First-principles data

compound; symmetry; theory; result
MgCoSn; P4/nmm; r²SCAN; "avg. Bader charge (Mg) 1.56 e; avg. Bader charge (Co) -0.72 e; avg. Bader charge (Sn) -0.85 e"
CuGa2LaPt; P4/nmm; r²SCAN; "avg. Bader charge (La) 1.63 e; avg. Bader charge (Pt) -1.52 e; avg. Bader charge (Cu) -0.43 e; avg. Bader charge (Ga) 0.16 e"
AgLa7Mn8O24; Pm-3m; r²SCAN+U; "avg. Bader charge (Ag) 0.69 e; avg. Bader charge (La) 2.17 e; avg. Bader charge (Mn) 1.86 e; avg. Bader charge (O) -1.28 e"
Ba2Pd4PtSb3; P-4m2; r²SCAN; "avg. Bader charge (Ba) 1.31 e; avg. Bader charge (Pd) -0.50 e; avg. Bader charge (Pt) -0.64 e; avg. Bader charge (Sb) 0.01 e"
NiTaV; Imma; r²SCAN; "avg. Bader charge (Ta) 0.58 e; avg. Bader charge (V) 0.42 e; avg. Bader charge (Ni) -1.00 e"
ZrTiSb; I4/mmm; r²SCAN; "avg. Bader charge (Zr) 1.19 e; avg. Bader charge (Ti) 0.73 e; avg. Bader charge (Sb) -1.92 e"
BaInPt2Sn; P21/m; r²SCAN; "avg. Bader charge (Ba) 1.32 e; avg. Bader charge (Pt) -1.19 e; avg. Bader charge (In) 0.47 e; avg. Bader charge (Sn) 0.59 e"
Au3N3Ti4Zr2; C2/c; r²SCAN; "avg. Bader charge (Zr) 1.77 e; avg. Bader charge (Ti) 1.56 e; avg. Bader charge (Au) -1.32 e; avg. Bader charge (N) -1.94 e"
PdSn3; Cmce; r²SCAN; "avg. Bader charge (Pd) -0.75 e; avg. Bader charge (Sn) 0.25 e"
C17H16O2; P21; r²SCAN+rVV10; "avg. Bader charge (C) 0.06 e; avg. Bader charge (H) 0.08 e; avg. Bader charge (O) -1.19 e"
chalcopyrite AgInTe2; -; r²SCAN+rVV10; "avg. Bader charge (Ag) 0.14 e; avg. Bader charge (In) 0.83 e; avg. Bader charge (Te) -0.49 e"
BaGe2Ni3; P63/mmc; r²SCAN; "avg. Bader charge (Ba) 1.19 e; avg. Bader charge (Ni) -0.19 e; avg. Bader charge (Ge) -0.31 e"
BaLi2Si; Pmmn; r²SCAN; "avg. Bader charge (Li) 0.84 e; avg. Bader charge (Ba) 1.12 e; avg. Bader charge (Si) -2.80 e"
CsPS5Zr; P-1; r²SCAN+rVV10; "avg. Bader charge (Cs) 0.83 e; avg. Bader charge (Zr) 2.17 e; avg. Bader charge (P) 1.65 e; avg. Bader charge (S) -0.93 e"
N6YZr4; Cmcm; r²SCAN; "avg. Bader charge (Y) 2.03 e; avg. Bader charge (Zr) 2.24 e; avg. Bader charge (N) -1.83 e"
BaEuAl4O8; P-31m; r²SCAN; "avg. Bader charge (Ba) 1.59 e; avg. Bader charge (Eu) 1.66 e; avg. Bader charge (Al) 2.56 e; avg. Bader charge (O) -1.68 e"
Na6Mo10O33; P-1; r²SCAN; "avg. Bader charge (Na) 0.91 e; avg. Bader charge (Mo) 2.79 e; avg. Bader charge (O) -1.01 e"
CClF3; Cmc21; r²SCAN+rVV10; "avg. Bader charge (C) 2.13 e; avg. Bader charge (Cl) -0.13 e; avg. Bader charge (F) -0.67 e"
Ca6Rh5O15; R32; r²SCAN; "avg. Bader charge (Ca) 1.62 e; avg. Bader charge (Rh) 1.39 e; avg. Bader charge (O) -1.11 e"
As3Ca2GeIr4; P-4m2; r²SCAN; "avg. Bader charge (Ca) 1.43 e; avg. Bader charge (Ir) -0.80 e; avg. Bader charge (Ge) 0.44 e; avg. Bader charge (As) -0.03 e"
BCo2Fe2Y; Cmm2; r²SCAN; "avg. Bader charge (Y) 1.66 e; avg. Bader charge (Fe) -0.12 e; avg. Bader charge (Co) -0.35 e; avg. Bader charge (B) -0.72 e"
C14H18CuIN4S2; C2/c; r²SCAN+rVV10; "avg. Bader charge (N) -1.30 e; avg. Bader charge (H) 0.06 e; avg. Bader charge (Cu) 0.61 e; avg. Bader charge (C) 0.28 e; avg. Bader charge (S) 0.09 e; avg. Bader charge (I) -0.59 e"
K3LaBi2O6; P-3m1; r²SCAN; "avg. Bader charge (K) 0.84 e; avg. Bader charge (La) 2.17 e; avg. Bader charge (Bi) 1.57 e; avg. Bader charge (O) -1.30 e"
GaRh2Sr3; Pnma; r²SCAN; "avg. Bader charge (Sr) 1.23 e; avg. Bader charge (Rh) -1.75 e; avg. Bader charge (Ga) -0.21 e"
IrIn6Sb2; P-62m; r²SCAN+rVV10; "avg. Bader charge (Ir) -1.37 e; avg. Bader charge (In) 0.43 e; avg. Bader charge (Sb) -0.60 e"
Ag2SbTe3; Immm; r²SCAN+rVV10; "avg. Bader charge (Ag) 0.20 e; avg. Bader charge (Sb) 0.54 e; avg. Bader charge (Te) -0.32 e"
NbVCr; Imma; r²SCAN; "avg. Bader charge (Nb) 0.61 e; avg. Bader charge (V) 0.12 e; avg. Bader charge (Cr) -0.72 e"
PdTe2; Pnnm; r²SCAN+rVV10; "avg. Bader charge (Pd) -0.15 e; avg. Bader charge (Te) 0.08 e"
CrNi6Zn3; P21/m; r²SCAN; "avg. Bader charge (Cr) 0.75 e; avg. Bader charge (Ni) -0.24 e; avg. Bader charge (Zn) 0.23 e"
LaFeTh2N5; I4/mcm; r²SCAN; "avg. Bader charge (La) 1.95 e; avg. Bader charge (Fe) 1.34 e; avg. Bader charge (Th) 2.38 e; avg. Bader charge (N) -1.61 e"
O13Sr5V3; P63/m; r²SCAN; "avg. Bader charge (Sr) 1.67 e; avg. Bader charge (V) 2.22 e; avg. Bader charge (O) -1.15 e"
MnNiO6Te; P42nm; r²SCAN+U; "avg. Bader charge (Ni) 1.42 e; avg. Bader charge (Mn) 2.06 e; avg. Bader charge (Te) 3.44 e; avg. Bader charge (O) -1.15 e"